Computed values

* RhInLa2O6 [P2_1/c, #14]: r²SCAN shifted to the HSE06 gap static refractive index n(0) 2.22, high-frequency dielectric constant 4.91, refractive index at 589 nm 2.29, Δn(λ → ∞) 0.029, birefringence at a wavelength of 589 nm 0.033, νd 21
* PaCs2TeI5 [I4mm, #107]: r²SCAN shifted to the HSE06 gap+SOC static refractive index n(0) 2.12, high-frequency dielectric constant 4.50, refractive index at 589 nm 2.36, Δn(λ → ∞) 0.129, birefringence at a wavelength of 589 nm 0.155, photon energy at which the direct absorption coefficient reaches 1 μm⁻¹ 1.96 eV
* HfCrCuS4 [Imma, #74]: r²SCAN shifted to the HSE06 gap static refractive index n(0) 3.11, high-frequency dielectric constant 9.66, refractive index at 589 nm 3.63, Δn(λ → ∞) 0.110, birefringence at a wavelength of 589 nm 0.456, photon energy at which the direct absorption coefficient reaches 1 μm⁻¹ 1.17 eV
* C14H8CuF4N4O4 [P-1, #2]: r²SCAN+rVV10 shifted to the HSE06 gap static refractive index n(0) 1.70, high-frequency dielectric constant 2.88, refractive index at 589 nm 1.73, Δn(λ → ∞) 0.288, birefringence at a wavelength of 589 nm 0.316, νd 31
* MoCs2Cl4F2 [C2/m, #12]: r²SCAN+U+rVV10 shifted to the HSE06 gap static refractive index n(0) 1.75, high-frequency dielectric constant 3.08, refractive index at 589 nm 1.80, Δn(λ → ∞) 0.128, birefringence at a wavelength of 589 nm 0.163, photon energy at which the direct absorption coefficient reaches 1 μm⁻¹ 3.50 eV
* ZrAgLiSe3 [P2_1/m, #11]: r²SCAN shifted to the HSE06 gap static refractive index n(0) 2.88, high-frequency dielectric constant 8.27, refractive index at 589 nm 3.46, Δn(λ → ∞) 0.297, birefringence at a wavelength of 589 nm 0.828, photon energy at which the direct absorption coefficient reaches 1 μm⁻¹ 1.81 eV
* Na3CrRh2Se6 [C2/m]: r²SCAN shifted to the HSE06 gap static refractive index n(0) 3.09, high-frequency dielectric constant 9.56, refractive index at 589 nm 4.37, Δn(λ → ∞) 0.518, birefringence at a wavelength of 589 nm 1.163, photon energy at which the direct absorption coefficient reaches 1 μm⁻¹ 1.94 eV
* CaBaTe2 [C2/m, #12]: r²SCAN+rVV10 shifted to the HSE06 gap static refractive index n(0) 2.39, high-frequency dielectric constant 5.73, refractive index at 589 nm 2.60, Δn(λ → ∞) 0.012, birefringence at a wavelength of 589 nm 0.025, photon energy at which the direct absorption coefficient reaches 1 μm⁻¹ 2.76 eV
* CdLaCsBr6 [P-31c, #163]: r²SCAN+rVV10 shifted to the HSE06 gap static refractive index n(0) 1.76, high-frequency dielectric constant 3.09, refractive index at 589 nm 1.80, Δn(λ → ∞) 0.017, birefringence at a wavelength of 589 nm 0.021, νd 27
* Li3Sc2TiS6 [C2/m]: r²SCAN shifted to the HSE06 gap static refractive index n(0) 2.48, high-frequency dielectric constant 6.15, refractive index at 589 nm 2.63, Δn(λ → ∞) 0.221, birefringence at a wavelength of 589 nm 0.333, photon energy at which the direct absorption coefficient reaches 1 μm⁻¹ 1.77 eV
* C18H19N [C2, #5]: r²SCAN+rVV10 shifted to the HSE06 gap static refractive index n(0) 1.78, high-frequency dielectric constant 3.16, refractive index at 589 nm 1.83, Δn(λ → ∞) 0.327, birefringence at a wavelength of 589 nm 0.398, νd 18
* BeBaBr4 [Pnna, #52]: r²SCAN+rVV10 shifted to the HSE06 gap static refractive index n(0) 1.82, high-frequency dielectric constant 3.32, refractive index at 589 nm 1.85, Δn(λ → ∞) 0.022, birefringence at a wavelength of 589 nm 0.024, νd 38
* CuDy2RbSeS3 [Cmcm, #63]: r²SCAN shifted to the HSE06 gap static refractive index n(0) 2.40, high-frequency dielectric constant 5.76, refractive index at 589 nm 2.59, Δn(λ → ∞) 0.152, birefringence at a wavelength of 589 nm 0.191, photon energy at which the direct absorption coefficient reaches 1 μm⁻¹ 2.17 eV
* Ca4SbTe2I [I4/mmm, #139]: r²SCAN+rVV10 shifted to the HSE06 gap static refractive index n(0) 2.53, high-frequency dielectric constant 6.41, refractive index at 589 nm 2.91, Δn(λ → ∞) 0.011, birefringence at a wavelength of 589 nm 0.069, photon energy at which the direct absorption coefficient reaches 1 μm⁻¹ 1.98 eV
* PuAgRbSe3 [Cmcm, #63]: r²SCAN+rVV10 shifted to the HSE06 gap static refractive index n(0) 2.83, high-frequency dielectric constant 8.00, refractive index at 589 nm 2.27, Δn(λ → ∞) 0.709, birefringence at a wavelength of 589 nm 0.514, photon energy at which the direct absorption coefficient reaches 1 μm⁻¹ 1.28 eV
* BaMg3TiN4 [Cm]: r²SCAN shifted to the HSE06 gap static refractive index n(0) 2.35, high-frequency dielectric constant 5.54, refractive index at 589 nm 2.48, Δn(λ → ∞) 0.102, birefringence at a wavelength of 589 nm 0.130, νd 14